Simulation summary

HSE gives Al incorporated on the Si sublattice in β-trisilicon tetranitride (P6_3/m, No. 176) (remark: further charges may be stable) a transition level ε(0/−1) measured from the VBM of 0.65 eV and a transition level ε(0/−1) measured down from the CBM of 5.12 eV.

HSE gives Lu on Ta's site in LuTaO4 (I41/a) (remark: further charges may be stable) a transition level ε(0/−2) measured from the VBM of 1.13 eV and a transition level ε(0/−2) measured down from the CBM of 4.88 eV.

r²SCAN with HSE06 band edges predicts that H at an interstitial site in CsO8P2Sb (P-3, No. 147) has a transition level ε(+1/−1) measured from the VBM of 3.08 eV and a transition level ε(+1/−1) measured down from the CBM of 2.16 eV.

HSE gives a native Br interstitial in RbTi2Br9 (rubidium titanium bromide) (P2/c, No. 13) a transition level ε(+1/0) measured from the VBM of 1.86 eV, a transition level ε(+1/0) measured down from the CBM of 0.83 eV, a transition level ε(0/−1) measured from the VBM of 2.08 eV and a transition level ε(0/−1) measured down from the CBM of 0.62 eV.

r²SCAN with HSE06 band edges predicts that an O vacancy defect in CaY2ZrO6 (calcium yttrium zirconium oxide) (R3, No. 146) (9b position, fractional coordinates 0.06, 0.67, 0.27) (remark: further charges may be stable) has a transition level ε(−1/−2) measured from the VBM of 5.92 eV and a transition level ε(−1/−2) measured down from the CBM of 0.31 eV.

r²SCAN+rVV10 with HSE06 band edges predicts that Al incorporated on the Sn sublattice in Ag2S2SnTe (Imm2, No. 44) has a transition level ε(0/−1) measured from the VBM of 0.04 eV and a transition level ε(0/−1) measured down from the CBM of 0.90 eV.

HSE predicts that interstitial H in AgMg2InSe4 (Cm) has a transition level ε(+1/0) measured from the VBM of 1.13 eV and a transition level ε(+1/0) measured down from the CBM of 0.03 eV.

HSE predicts that a P–vacancy defect pair (P_Ge–Vac_Si) in zinc blende Si0.5Ge0.5 (F-43m, No. 216) (long-range-ordered alloy) (remark: at or just beyond a band edge in HSE06) has a transition level ε(−2/−3) measured from the VBM of 1.09 eV and a transition level ε(−2/−3) measured down from the CBM of 0.01 eV.

HSE predicts that holes trapped by the film itself in amorphous Al2O3 (mean across sites) (remark: this method failed its lab check; a learned potential made the glass) has a transition level ε(+2/+1) measured from the VBM of 0.29 eV, a transition level ε(+2/+1) measured down from the CBM of 5.18 eV, a transition level ε(+1/0) measured from the VBM of 0.62 eV, a transition level ε(+1/0) measured down from the CBM of 4.85 eV, a transition level ε(+2/0) measured from the VBM of 0.45 eV and a transition level ε(+2/0) measured down from the CBM of 5.01 eV.

r²SCAN+rVV10 with HSE06 band edges predicts that O incorporated on the P sublattice in rock salt lanthanum monophosphide (Fm-3m, No. 225) has a transition level ε(+1/0) measured from the VBM of 0.12 eV and a transition level ε(+1/0) measured down from the CBM of 0.00 eV.

r²SCAN with HSE06 band edges gives Sb incorporated on the Sn sublattice in ordered Sn0.5Ge0.5O2 (Cmmm, No. 65) (remark: further charges may be stable) a transition level ε(+1/0) measured from the VBM of 2.95 eV and a transition level ε(+1/0) measured down from the CBM of 0.02 eV.

HSE predicts that Mg incorporated on the Sc sublattice in yttrium orthoscandate (Ibca, No. 73) (8b position, fractional coordinates 0.25, 0.25, 0.25) (remark: further charges may be stable) has a transition level ε(+1/−1) measured from the VBM of 0.82 eV and a transition level ε(+1/−1) measured down from the CBM of 4.82 eV.

HSE predicts that Cl on O's site in Zn2SiO4 (I-42d) has a transition level ε(+1/0) measured from the VBM of 4.67 eV and a transition level ε(+1/0) measured down from the CBM of 0.06 eV.

r²SCAN with HSE06 band edges predicts that an Ag vacancy defect in Ag3PSe4 (Pmn2_1, No. 31) (4b position, fractional coordinates 0.2, 0.28, 0.38) has a transition level ε(0/−1) measured from the VBM of 0.11 eV and a transition level ε(0/−1) measured down from the CBM of 1.29 eV.

r²SCAN with HSE06 band edges gives Ca incorporated on the K sublattice in β-potassium tetrahydridoborate (remark: further charges may be stable) a transition level ε(+1/0) measured from the VBM of 5.84 eV and a transition level ε(+1/0) measured down from the CBM of 1.56 eV.

HSE predicts that Ni at an interstitial site in hafnium dioxide (Pca2_1, No. 29) has a transition level ε(+1/0) measured from the VBM of 4.40 eV, a transition level ε(+1/0) measured down from the CBM of 1.68 eV, a transition level ε(0/−2) measured from the VBM of 5.00 eV and a transition level ε(0/−2) measured down from the CBM of 1.08 eV.

r²SCAN with HSE06 band edges predicts that N incorporated on the S sublattice in ordered Mg0.75Hg0.25S (P-43m, No. 215) has a transition level ε(+3/+1) measured from the VBM of 0.60 eV, a transition level ε(+3/+1) measured down from the CBM of 2.38 eV, a transition level ε(+1/−1) measured from the VBM of 0.96 eV and a transition level ε(+1/−1) measured down from the CBM of 2.02 eV.

r²SCAN with HSE06 band edges gives interstitial H in CaMg3SiN4 (I41/a) a transition level ε(+1/−1) measured from the VBM of 2.26 eV and a transition level ε(+1/−1) measured down from the CBM of 1.44 eV.

r²SCAN with HSE06 band edges predicts that Al at an interstitial site in cassiterite (tin(IV) oxide) (remark: further charges may be stable) has a transition level ε(+3/+2) measured from the VBM of 2.62 eV, a transition level ε(+3/+2) measured down from the CBM of 0.22 eV, a transition level ε(+2/+1) measured down from the CBM of 0.10 eV and a transition level ε(+1/0) measured down from the CBM of 0.02 eV.

DD-RSH-CAM gives Al at an interstitial site in anatase titanium(IV) oxide (I4_1/amd, No. 141) a transition level ε(+3/+2) measured from the VBM of 4.12 eV.

HSE gives a native Y interstitial in Y3AlO6 (yttrium aluminum oxide) (Cmc2_1, No. 36) a transition level ε(+3/+2) measured from the VBM of 4.45 eV, a transition level ε(+3/+2) measured down from the CBM of 1.62 eV, a transition level ε(+2/+1) measured from the VBM of 4.92 eV, a transition level ε(+2/+1) measured down from the CBM of 1.15 eV, a transition level ε(+1/0) measured from the VBM of 5.27 eV and a transition level ε(+1/0) measured down from the CBM of 0.81 eV.

HSE gives a Zn vacancy defect in AsGaSZn (R3m, No. 160) (remark: further charges may be stable) a transition level ε(−1/−2) measured from the VBM of 0.53 eV and a transition level ε(−1/−2) measured down from the CBM of 1.39 eV.

r²SCAN+rVV10 with HSE06 band edges predicts that P incorporated on the S sublattice in gallium monosulfide (R-3m, No. 166) has a transition level ε(0/−1) measured from the VBM of 0.39 eV and a transition level ε(0/−1) measured down from the CBM of 2.03 eV.

DD-RSH-CAM predicts that Al incorporated on the Hf sublattice in CHf2N4 (P-3m1, No. 164) has a transition level ε(+1/0) measured from the VBM of 0.46 eV, a transition level ε(+1/0) measured down from the CBM of 3.52 eV, a transition level ε(0/−1) measured from the VBM of 0.67 eV and a transition level ε(0/−1) measured down from the CBM of 3.31 eV.

PBE0 predicts that a C–Hf defect pair (C_O–Hf_Si) in quartz (silicon(IV) oxide) (P3_221, No. 154) (remark: C_O–Hf_Si(+2) may not be converged; C_O–Hf_Si(+1) may not be converged; the host may rearrange around C_O–Hf_Si(+1); the host may rearrange around C_O–Hf_Si(+2)) has a transition level ε(+2/+1) measured from the VBM of 2.85 eV.

r²SCAN+rVV10 with HSE06 band edges predicts that a Te vacancy defect in AgCaSbTe3 (P2_1/m, No. 11) (reduced coordinates (0.74, 0.25, 0.99), position 2e) (remark: further charges may be stable) has a transition level ε(+2/0) measured from the VBM of 0.37 eV and a transition level ε(+2/0) measured down from the CBM of 0.85 eV.

r²SCAN+rVV10 with HSE06 band edges predicts that Pr incorporated on the Th sublattice in K2S2SeTh (C2/m, No. 12) (remark: 4f levels left out) has a transition level ε(0/−1) measured from the VBM of 0.90 eV and a transition level ε(0/−1) measured down from the CBM of 2.76 eV.

r²SCAN+rVV10 with HSE06 band edges gives N incorporated on the Te sublattice in ordered AgIn0.5Al0.5Te2 (I-4, No. 82) a transition level ε(0/−1) measured from the VBM of 0.05 eV and a transition level ε(0/−1) measured down from the CBM of 1.48 eV.

HSE predicts that a native N interstitial in CaCuN (calcium copper nitride) (P4_2/mmc, No. 131) (remark: further charges may be stable) has a transition level ε(0/−1) measured from the VBM of 1.23 eV and a transition level ε(0/−1) measured down from the CBM of 0.15 eV.

r²SCAN with HSE06 band edges gives a native Ga interstitial in wolframite-type gallium orthotantalate (remark: further charges may be stable) a transition level ε(+3/+2) measured from the VBM of 4.20 eV and a transition level ε(+3/+2) measured down from the CBM of 0.95 eV.

r²SCAN gives a native O interstitial in C-type yttrium(III) oxide a transition level ε(+2/+1) measured from the VBM of -0.40 eV, a transition level ε(+1/0) measured from the VBM of 0.09 eV and a transition level ε(0/−2) measured from the VBM of 1.22 eV.

HSE predicts that S on C's site next to interstitial H in 4H-SiC (P63mc) (remark: S_C–H_i(+3) is lower with its parts further apart) has a transition level ε(+3/+1) measured from the VBM of 0.54 eV and a transition level ε(+3/+1) measured down from the CBM of 2.60 eV.